Computed values

With DFT (PBEsol), we obtain for zinc-blende CdSe (#216) a volume of the conventional unit cell (Z = 4) of 225.8 Å³.

Calculations on simple cubic Sb with DFT (PBE) yield a unit-cell volume (1 atom) of 30.68 Å³.

Calculations on Cu₃Cd₃P₄ (#111) with DFT (PBE) yield a conventional cell volume of 198.0 Å³ and a number of atoms in the cell of 10.

With B3LYP, we obtain for Ir₂S₃ (#60) a volume of the conventional unit cell (Z = 4) of 328.6 Å³.